{"compound": "orthorhombic perovskite SrTcO3", "space_group": "Pnma, orthorhombic", "method": "r²SCAN", "vibrational entropy (50 K) [J/(mol K)]": 6.5, "vibrational entropy (100 K) [J/(mol K)]": 27.5, "vibrational entropy (200 K) [J/(mol K)]": 72.0, "vibrational entropy (298 K) [J/(mol K)]": 108.5, "vibrational entropy (600 K) [J/(mol K)]": 185.0, "vibrational entropy (1000 K) [J/(mol K)]": 246.0}